Computed values

crystal	space group	method	result
GeSc2Se2Te2	Imm2, No. 44	rev-vdW-DF2	cell volume V (Z = 2) 374.0 Å³; volume per atom 26.71 Å³
Ti2IrNiSi2	P21/m	PBE	unit cell volume (Z = 2) 167.7 Å³; volume per atom 13.97 Å³
AlAs (aluminum arsenide)	-	r2SCAN+rVV10	conventional cell volume (Z = 4) 181.8 Å³; volume per atom 22.72 Å³
Al2O5Si	R32, No. 155	r2SCAN	cell volume V (hexagonal axes, 48 atoms) 496.8 Å³